Simulation summary

According to DFT (r2SCAN), Zn4P6N12S (I-43m) has a S 3p PDOS per atom integrated over occupied states of 5.2 and an occupied S 3p band center relative to the valence band maximum of -2.06 eV.